First-principles data

| compound | symmetry | method | remark | result |
|---|---|---|---|---|
| WNb2VO8 | Pmmm | DFT-PBE | - | unit cell volume (Z = 1) 137.8 Å³ |
| cubic Mg2Si | - | DFT-PBEsol | - | cell volume (12 atoms) 253.0 Å³ |
| double perovskite LiLa2TaO6 | - | DFT (r2SCAN) | - | cell volume V (20 atoms) 258.6 Å³ |
| CrMn2SiC | Cmcm | DFT (r2SCAN) | - | conventional cell volume 223.4 Å³; number of formula units Z 4 |
| BeB12H12 | C2/m | HSEsol | - | cell volume V (100 atoms) 1009 Å³ |
| CaF2 | P4/mmm | PW91 | - | conventional cell volume 42.12 Å³; number of atoms in the cell 3 |
| Nb2O5 | C2/m | DFT-PBEsol | - | cell volume (14 atoms) 241.8 Å³; volume per atom 17.27 Å³ |
| Li2NiSnO4 | P2/m | DFT (r2SCAN) | - | conventional cell volume 77.84 Å³; number of atoms in the cell 8 |
| TiNbSi4 | C2/m | DFT (r2SCAN) | - | unit cell volume 349.7 Å³; number of atoms in the cell 24 |
| 24H-CdI2 | P3m1 | PBE+D3(BJ) | - | unit cell volume (36 atoms) 1275 Å³; volume per atom 35.42 Å³ |
| SiGe | Pmma | DFT-PBE | - | unit cell volume 87.74 Å³; number of atoms in the cell 4 |
| Ba4AgPd2O6Br2 | I4/mmm | r2SCAN+rVV10 | - | unit cell volume (30 atoms) 561.6 Å³; volume per atom 18.72 Å³ |
| VInAsF6 | P3 | DFT-PBEsol | doubtful: two programs disagree under PBEsol | volume of the conventional unit cell 167.8 Å³; number of atoms in the cell 9 |
| YHOS | P2_1/m | DFT-PBEsol | - | unit cell volume (Z = 2) 120.0 Å³ |
| BaAuSb | P63/mmc | DFT (r2SCAN) | - | unit-cell volume 188.0 Å³; number of atoms in the cell 6 |
| La3Sb2S | Fddd | rev-vdW-DF2 | - | unit cell volume (Z = 16) 2994 Å³ |
| Rh4NiCu | P3m1 | PET-OMat-S (machine-learned potential) | - | unit cell volume (6 atoms) 80.28 Å³ |
| Ca5Ag2Bi | I4/mcm | DFT (r2SCAN) | - | cell volume (Z = 4) 975.4 Å³; volume per atom 30.48 Å³ |
| Cd3SbBr3 | Pm | hybrid DFT (HSE06) | - | conventional cell volume 270.7 Å³; number of formula units Z 1 |
| CdMgC2S6 | R-3 | DFT (r2SCAN) | - | conventional cell volume (hexagonal axes) 576.8 Å³; number of atoms in the cell 30 |
| Zr3TaC4 | Pm-3m | PET-OMAD-S (machine-learned potential) | - | cell volume 97.35 Å³; number of formula units Z 1; volume per atom 12.17 Å³ |
| Zr4MoN5 | R-3m | DFT-PBE | - | volume of the unit cell (hexagonal axes) 354.0 Å³; number of atoms in the cell 30 |
| SmCuIn2 | Cmcm | DFT (r2SCAN) | - | unit cell volume (16 atoms) 351.8 Å³ |
| Sn2SiN4 | Fd-3m | DFT-PBEsol | - | conventional cell volume (56 atoms) 638.7 Å³ |